DFT results

With r²SCAN+rVV10, we obtain for AuSn₂Se (space group R-3m) a selenium 4p occupation number per atom of 4.4 and a DOS-weighted average of E − E_F over occupied Se 4p states of -3.72 eV.
With r²SCAN+U, we obtain for RbFeOsO₆ (space group P312) a rubidium 4p occupation number per atom of 6.0, a normalized first moment of the occupied Rb 4p projected density of states about the VBM of -8.63 eV, an iron 3d occupation number per atom of 5.6, a normalized first moment of the occupied Fe 3d projected density of states about the VBM of -5.58 eV, an osmium 5d occupation number per atom of 4.6 and a normalized first moment of the occupied Os 5d projected density of states about the VBM of -6.08 eV.
With r²SCAN, we obtain for Ba₂Pt₆GaGe (space group R-3m) a gallium 4p occupation number per atom of 2.4, a DOS-weighted average of E − E_F over occupied Ga 4p states of -3.50 eV, a germanium 4s occupation number per atom of 1.4, a DOS-weighted average of E − E_F over occupied Ge 4s states of -10.00 eV, a germanium 4p occupation number per atom of 3.1 and a DOS-weighted average of E − E_F over occupied Ge 4p states of -4.18 eV.
Calculations on Sc6Ir2Ga (space group Immm) with r²SCAN yield a gallium 4p occupation number per atom of 2.9 and a DOS-weighted average of E − E_F over occupied Ga 4p states of -1.97 eV.